First-principles data

Within HSE06, InGa$_{2}$AlSb$_{4}$ (space group Amm2) is found to have a cell volume of 488.3 Å³ and a number of formula units Z of 2.
Within r2SCAN-L, SrLaAgIn (space group F$\bar{4}$3m) is found to have a volume of the conventional unit cell (16 atoms) of 489.1 Å³.
NbCo$_{3}$In$_{2}$ (space group P4/mmm) was studied in r²SCAN, where its unit-cell volume equals 90.84 Å³, its number of atoms in the cell equals 6 and its volume per atom equals 15.14 Å³.
HfSc5Ru8In2 (space group P2/m) was studied in PBEsol, where its cell volume equals 256.3 Å³ and its number of atoms in the cell equals 16.
AlNbO$_{4}$ (space group Cmmm) was studied in LDA, where its volume of the conventional unit cell (12 atoms) equals 121.1 Å³.
VWIrNi (space group Pmmm) was studied in HSE06, where its unit cell volume (4 atoms) equals 52.65 Å³ and its volume per atom equals 13.16 Å³.
Within r2SCAN+SOC, Ta2GaC (space group R3m) is found to have a unit cell volume (hexagonal axes, Z = 3) of 169.4 Å³.
V$_{4}$GaSnC$_{2}$ (space group P$\bar{6}$m2) was studied in r²SCAN, where its cell volume (Z = 1) equals 100.3 Å³.
Ca3Zn2Ga2 (space group C2/m) was studied in r2SCAN+rVV10, where its cell volume V (Z = 4) equals 643.7 Å³.
Within PBE+D3(BJ), hexagonal close-packed Zn is found to have a cell volume of 29.13 Å³ and a number of atoms in the cell of 2.
AuTaO$_{2}$F$_{2}$ (space group Cmmm) was studied in r²SCAN, where its unit cell volume (12 atoms) equals 189.6 Å³ and its volume per atom equals 15.80 Å³.
Fe$_{5}$Ga (space group Cmmm) was studied in r²SCAN, where its unit cell volume equals 145.0 Å³ and its number of atoms in the cell equals 12.
Eu3Sb4S9 (space group Pnma) was studied in HSE06+D3, where its unit cell volume equals 1475 Å³ and its number of formula units Z equals 4.
MoW$_{3}$Rh$_{8}$ (space group Pm) was studied in MACE-MPA-0 (machine-learned potential), where its unit cell volume (12 atoms) equals 175.0 Å³ and its volume per atom equals 14.58 Å³.
Within PBE+U, Fe6OF11 (space group Amm2) is found to have a unit cell volume of 450.0 Å³, a number of atoms in the cell of 36 and a volume per atom of 12.50 Å³.
Within r²SCAN, RbCaF$_{3}$ (space group Pm$\bar{3}$m) is found to have a unit cell volume (Z = 1) of 88.68 Å³.
Within r2SCAN+rVV10, GeSiC2 (space group P-6m2) is found to have a unit cell volume of 60.60 Å³, a number of formula units Z of 1 and a volume per atom of 15.15 Å³.
Within PBEsol, MgZn$_{4}$S$_{4}$Te (space group P1) is found to have a cell volume V of 214.0 Å³ and a number of formula units Z of 1.
chalcopyrite MgGeSb$_{2}$ was studied in HSE06, where its unit cell volume (16 atoms) equals 500.8 Å³.
Within PBEsol, Ba$_{2}$ZrGeO$_{6}$ (space group Amm2) is found to have a volume of the unit cell of 270.9 Å³, a number of formula units Z of 2 and a volume per atom of 13.54 Å³.
BaLaPd$_{2}$P$_{2}$ (space group P$\bar{3}$m1) was studied in r2SCAN+SOC, where its unit cell volume equals 136.6 Å³ and its number of formula units Z equals 1.
Cu$_{2}$MnSnTe$_{4}$ (space group I$\bar{4}$2m) was studied in r2SCAN+rVV10, where its unit-cell volume (16 atoms) equals 462.2 Å³.
La$_{2}$ScGaO$_{6}$ (space group Fm$\bar{3}$m) was studied in PBEsol, where its unit cell volume equals 490.5 Å³ and its number of formula units Z equals 4.
Pb$_{3}$Zr$_{2}$TiO$_{9}$ (space group P3m1) was studied in r²SCAN, where its unit cell volume (Z = 1) equals 208.8 Å³ and its volume per atom equals 13.92 Å³.